Computed values

We ran r2SCAN on YAg2ScO4 (space group #164) and found that its bulk modulus B is 123 GPa. We ran r2SCAN on Ca5Ge4 (space group #12) and found that its bulk modulus B is 46 GPa. We ran r2SCAN on Ni3PtGa3Al (space group #146) and found that its elastic tensor component C15 is 0.3 GPa. When AuN2Te (space group #2) is calculated with r²SCAN+D3(BJ), the atomic volume is 26 A^3/atom. When NiZn4 (space group I4/m) is calculated with r2SCAN, the ρ is 8.28 g cm⁻³, the energy relative to competing phases is 49 meV atom⁻¹, the crystal binding energy relative to isolated atoms is 2.25 eV per atom and the DOS at the Fermi level is 0.23 per eV per atom. We ran r2SCAN on Zr2Ni2AlSb (space group I-42d) (at 600 K) and found that its lattice thermal conductivity (k_L) is 5.9 W m⁻¹ K⁻¹, its κ_L (isotopically pure) is 6.0 W m⁻¹ K⁻¹, its κ_lat (grain size 100 nm) is 4.3 W m⁻¹ K⁻¹, its thermal diffusivity of the lattice is 2.7 mm²/s, its isochoric heat capacity per unit volume is 2.23 MJ/(m³ K) and its anharmonic phonon linewidth as a percentage of phonon frequency (weighted by heat capacity) is 1.2. When Ir6SiGe (space group I-42m) is calculated with rSCAN, the atomic volume is 14 A^3/atom. When NdTaSbO (space group #129) is calculated with PBEsol, the degree of spin polarisation around E_F is 86.05 % and the max. atomic spin moment m_s is 2.842 μB. When amorphous As33Sb26Se41 is calculated with r²SCAN with HSE06's shift (remark: a learned potential made the glass; this method failed a lab check: Tauc gap, between like materials), the calculated Tauc optical gap is 0.971 eV. We ran r2SCAN on Ti12AlSn3 (space group #47) and found that its principal component of the electric field gradient at the aluminum site is -0.49 ×10²¹ V/m², its quadrupole asymmetry parameter for aluminum is 0.02, its modulus of the aluminum nuclear quadrupole coupling e²Qq/h is 1.75 MHz and its maximum aluminum nuclear quadrupole resonance (NQR) frequency is 0.523 MHz. As measured, YAlO3 (Pnma) has a formation enthalpy of -1813.4 kJ/mol (perovskite, 298 K). When YAP (YAlO3) is calculated with r2SCAN, the formation energy is -3.6 eV per atom. We ran r2SCAN on LiZn(SO4)F (space group #62) and found that its frequency of the strongest IR mode is 1089 cm^-1, its intensity of the strongest infrared line is 1047 km/mol, its summed IR intensity ΣI_IR is 4409 km/mol and its maximum polar-mode LO frequency ω_LO is 1248 cm^-1. When MgNi4In (space group #216) is calculated with r2SCAN, the principal component of the electric field gradient at the magnesium site is 0.00 ×10²¹ V/m², the principal component of the electric field gradient at the nickel site is -3.22 ×10²¹ V/m², the quadrupole asymmetry parameter for nickel is 0.00, the modulus of the nickel nuclear quadrupole coupling e²Qq/h is 12.6 MHz, the maximum nickel nuclear quadrupole resonance (NQR) frequency is 6.32 MHz and the principal component of the electric field gradient at the indium site is 0.00 ×10²¹ V/m². We ran RPA@r²SCAN on AuCu2Al (space group #216) and found that its ΔE relative to P4/mmm is 15.96 meV atom⁻¹. When Cr2MnAl (space group #99) is calculated with r2SCAN, the μ_0M is 0.66 T and the degree of spin polarisation at the Fermi energy is -53 %. We ran HSE06 on C6H4N2Se (space group #14) and found that its calculated bandgap energy is 4.3 eV.